## B2 ZrRu
RPBE results
cell volume V (2 atoms): 35.60 Å³
volume per atom: 17.80 Å³

## cesium bismuth bromide perovskite
RPBE results
unit cell volume (Z = 1): 667.8 Å³

## α-quartz germanium dioxide (P3₂21)
r2SCAN results
volume of the unit cell: 122.3 Å³
number of formula units Z: 3
volume per atom: 13.59 Å³

## K₂Ga₂Sb₂O₇ (P3̄)
r2SCAN results
cell volume V: 235.2 Å³
number of formula units Z: 1

## ZnCd₃Te₄ (R3m)
HSE06 results
cell volume V (hexagonal axes): 809.6 Å³
number of atoms in the cell: 24
volume per atom: 33.73 Å³

## TaWNbRu (F4̄3m)
AM05 results
cell volume (Z = 4): 253.5 Å³

## K2Mg2SbBi (P4mm)
r2SCAN results
cell volume V: 196.4 Å³
number of formula units Z: 1

## SrCu₄Sn₂ (I4/mcm)
vdW-DF3-opt1 results
unit cell volume: 509.8 Å³
number of formula units Z: 4

## Ba₃Mn₂S₆ (I4/mmm)
r2SCAN results
unit cell volume: 562.5 Å³
number of formula units Z: 2

## PrB₄ (praseodymium tetraboride) (P4/mbm)
MACE-MPA-0 (machine-learned potential) results
cell volume (20 atoms): 219.3 Å³
volume per atom: 10.97 Å³

## CoGaNbS₄ (P4̄m2)
r²SCAN+rVV10 results
conventional cell volume: 486.4 Å³
number of atoms in the cell: 28
volume per atom: 17.37 Å³

## W₂GaC (R3̄m)
PBEsol results
volume of the unit cell (hexagonal axes, Z = 3): 156.4 Å³